First-principles data

Cs2CuMnCl6 (No. 129) by r2SCAN+U+rVV10 -> nearest-neighbour bond length d(Cu–Cl) 2.32 Å, nearest-neighbour bond length d(Mn–Cl) 2.38 Å, nearest-neighbour bond length d(Cs–Cl) 3.49 Å
Eu2IrGa3 (No. 194) by r2SCAN -> unscreened intraband plasma energy 2.05 eV, smallest eigenvalue of the unscreened plasma frequency tensor 1.92 eV, first (lowest) plasmon energy 13.88 eV, solar absorptance αs (opaque) 47 %, luminous transmittance T_lum for a 10 nm thin film 26 %, spectral extent of optical hyperbolicity 0.00 eV
ordered InP0.75Sb0.25 (No. 160) by PBEsol (remark: without LO-TO splitting) -> highest Γ-point phonon frequency 315 1/cm
IrZn15 (No. 187) by r2SCAN -> electronic density of states at the Fermi level N(EF) 0.21 per eV per atom